Computed values

MoTaSr₂O₆ in #225
functional: r2SCAN+U
electron occupation of the 5d subshell per tantalum atom: 2.5
Ta 5d-band center vs. VBM (occupied states): -5.83 eV
electron occupation of the 4d subshell per molybdenum atom: 4.1
Mo 4d-band center vs. VBM (occupied states): -3.53 eV
electron occupation of the 2p subshell per oxygen atom: 5.1
O 2p-band center vs. VBM (occupied states): -4.41 eV

Sn₄Pt₃MnBa₂ in #115
functional: r2SCAN
electron occupation of the 5s subshell per tin atom: 1.6
band center ε_5s − E_F of occupied Sn states: -7.46 eV
electron occupation of the 5p subshell per tin atom: 3.1
band center ε_5p − E_F of occupied Sn states: -2.79 eV

C₉H₆N₂O₃ in #14
functional: r2SCAN+rVV10
electron occupation of the 2p subshell per carbon atom: 2.7
C 2p-band center vs. VBM (occupied states): -5.27 eV
electron occupation of the 1s subshell per hydrogen atom: 0.7
H 1s-band center vs. VBM (occupied states): -6.17 eV
electron occupation of the 2p subshell per oxygen atom: 4.4
O 2p-band center vs. VBM (occupied states): -3.85 eV

EuAl2As2O7 in R32
functional: r2SCAN
electron occupation of the 4s subshell per arsenic atom: 1.3
As 4s-band center vs. VBM (occupied states): -10.50 eV
electron occupation of the 4p subshell per arsenic atom: 1.7
As 4p-band center vs. VBM (occupied states): -7.37 eV
electron occupation of the 2p subshell per oxygen atom: 4.8
O 2p-band center vs. VBM (occupied states): -6.55 eV

PdAu2Bi in F-43m
functional: r2SCAN
electron occupation of the 6p subshell per bismuth atom: 3.2
band center ε_6p − E_F of occupied Bi states: -4.33 eV

TaHfCAs in #187
functional: r2SCAN
electron occupation of the 5d subshell per hafnium atom: 3.0
electron occupation of the 5d subshell per tantalum atom: 3.9
band center ε_5d − E_F of occupied Ta states: -3.68 eV
electron occupation of the 2p subshell per carbon atom: 3.3
band center ε_2p − E_F of occupied C states: -4.32 eV
electron occupation of the 4s subshell per arsenic atom: 1.5

Tl₂RbCsCl₈ in #82
functional: r2SCAN+rVV10
electron occupation of the 5p subshell per cesium atom: 6.0
Cs 5p-band center vs. VBM (occupied states): -5.40 eV
electron occupation of the 4p subshell per rubidium atom: 6.0
Rb 4p-band center vs. VBM (occupied states): -8.09 eV
electron occupation of the 6s subshell per thallium atom: 1.0
Tl 6s-band center vs. VBM (occupied states): -5.58 eV

C6H5ClN2O in P21/c
functional: r2SCAN+rVV10
electron occupation of the 2p subshell per carbon atom: 2.6
C 2p-band center vs. VBM (occupied states): -4.91 eV
electron occupation of the 1s subshell per hydrogen atom: 0.6
H 1s-band center vs. VBM (occupied states): -6.07 eV
electron occupation of the 2p subshell per oxygen atom: 4.7
O 2p-band center vs. VBM (occupied states): -2.47 eV

TlAsTe₂ in #160
functional: r2SCAN+rVV10
electron occupation of the 4p subshell per arsenic atom: 2.9
As 4p-band center vs. VBM (occupied states): -4.08 eV
electron occupation of the 5s subshell per tellurium atom: 1.8
Te 5s-band center vs. VBM (occupied states): -10.96 eV
electron occupation of the 5p subshell per tellurium atom: 4.2
Te 5p-band center vs. VBM (occupied states): -2.47 eV

FeZrBr6 in C2/c
functional: r2SCAN+U+rVV10
electron occupation of the 3d subshell per iron atom: 6.2
Fe 3d-band center vs. VBM (occupied states): -3.56 eV
electron occupation of the 4d subshell per zirconium atom: 2.5
electron occupation of the 4p subshell per bromine atom: 5.4
Br 4p-band center vs. VBM (occupied states): -2.02 eV

Zn₂NiTi₃ in #123
functional: r2SCAN
electron occupation of the 3d subshell per titanium atom: 3.1
band center ε_3d − E_F of occupied Ti states: -1.76 eV
electron occupation of the 3d subshell per nickel atom: 8.8
band center ε_3d − E_F of occupied Ni states: -2.55 eV
electron occupation of the 3d subshell per zinc atom: 9.9
band center ε_3d − E_F of occupied Zn states: -7.44 eV

Y2Hf3Zn2 in R3m
functional: r2SCAN
electron occupation of the 4d subshell per yttrium atom: 2.4
band center ε_4d − E_F of occupied Y states: -1.76 eV
electron occupation of the 5d subshell per hafnium atom: 3.2
band center ε_5d − E_F of occupied Hf states: -1.60 eV
electron occupation of the 3d subshell per zinc atom: 9.9
band center ε_3d − E_F of occupied Zn states: -7.31 eV

ZrPt8Al2 in Immm
functional: r2SCAN
electron occupation of the 4d subshell per zirconium atom: 2.9
band center ε_4d − E_F of occupied Zr states: -3.54 eV
electron occupation of the 5d subshell per platinum atom: 9.0
band center ε_5d − E_F of occupied Pt states: -3.36 eV
electron occupation of the 3p subshell per aluminum atom: 2.2
band center ε_3p − E_F of occupied Al states: -4.41 eV

V3SbO9 in Cc
functional: r2SCAN
electron occupation of the 2p subshell per oxygen atom: 4.8
O 2p-band center vs. VBM (occupied states): -2.91 eV

TiVMn2As4 in P2/m
functional: r2SCAN
electron occupation of the 3d subshell per titanium atom: 2.9
band center ε_3d − E_F of occupied Ti states: -2.27 eV
electron occupation of the 3d subshell per vanadium atom: 3.9
band center ε_3d − E_F of occupied V states: -1.98 eV
electron occupation of the 3d subshell per manganese atom: 5.5
band center ε_3d − E_F of occupied Mn states: -3.38 eV

V4AuC2As in P-6m2
functional: r2SCAN
electron occupation of the 4s subshell per arsenic atom: 1.6
band center ε_4s − E_F of occupied As states: -12.13 eV
electron occupation of the 4p subshell per arsenic atom: 3.6
band center ε_4p − E_F of occupied As states: -4.46 eV

Rh₃Ni₃Cr₂ in #47
functional: r2SCAN
electron occupation of the 3d subshell per chromium atom: 4.9
band center ε_3d − E_F of occupied Cr states: -2.44 eV
electron occupation of the 3d subshell per nickel atom: 8.7
band center ε_3d − E_F of occupied Ni states: -2.19 eV
electron occupation of the 4d subshell per rhodium atom: 8.3
band center ε_4d − E_F of occupied Rh states: -3.17 eV

HgCs₂OH in #11
functional: r2SCAN+rVV10
electron occupation of the 1s subshell per hydrogen atom: 0.3
band center ε_1s − E_F of occupied H states: -7.19 eV

AuPt₃Ca₂Ge₄ in #115
functional: r2SCAN
electron occupation of the 5d subshell per platinum atom: 9.0
band center ε_5d − E_F of occupied Pt states: -3.92 eV
electron occupation of the 5d subshell per gold atom: 9.6
band center ε_5d − E_F of occupied Au states: -5.39 eV
electron occupation of the 4s subshell per germanium atom: 1.5
band center ε_4s − E_F of occupied Ge states: -9.14 eV

LaCu2Al3 in Cmcm
functional: r2SCAN
electron occupation of the 5d subshell per lanthanum atom: 2.4
band center ε_5d − E_F of occupied La states: -2.24 eV
electron occupation of the 4f subshell per lanthanum atom: 0.1
band center ε_4f − E_F of occupied La states: -1.73 eV
electron occupation of the 3d subshell per copper atom: 9.7
band center ε_3d − E_F of occupied Cu states: -4.07 eV

CoZr₂Hf in #62
functional: r2SCAN
electron occupation of the 5d subshell per hafnium atom: 3.0
band center ε_5d − E_F of occupied Hf states: -1.77 eV
electron occupation of the 4d subshell per zirconium atom: 3.1
band center ε_4d − E_F of occupied Zr states: -1.78 eV
electron occupation of the 3d subshell per cobalt atom: 7.9
band center ε_3d − E_F of occupied Co states: -2.16 eV

YAsTe in #62
functional: r2SCAN+rVV10
electron occupation of the 4d subshell per yttrium atom: 2.0
electron occupation of the 4s subshell per arsenic atom: 1.7
As 4s-band center vs. VBM (occupied states): -10.76 eV
electron occupation of the 4p subshell per arsenic atom: 3.4
As 4p-band center vs. VBM (occupied states): -3.10 eV
electron occupation of the 5s subshell per tellurium atom: 1.7

AlV₂C in #166
functional: r2SCAN
electron occupation of the 3d subshell per vanadium atom: 3.9
band center ε_3d − E_F of occupied V states: -2.49 eV
electron occupation of the 3p subshell per aluminum atom: 2.3
band center ε_3p − E_F of occupied Al states: -3.30 eV
electron occupation of the 2p subshell per carbon atom: 3.3
band center ε_2p − E_F of occupied C states: -4.56 eV

Y(HSO₄)₃·H₂O in #2
functional: r2SCAN
electron occupation of the 4d subshell per yttrium atom: 1.1
Y 4d-band center vs. VBM (occupied states): -4.50 eV
electron occupation of the 1s subshell per hydrogen atom: 0.4
H 1s-band center vs. VBM (occupied states): -7.64 eV
electron occupation of the 3p subshell per sulfur atom: 1.3
S 3p-band center vs. VBM (occupied states): -6.28 eV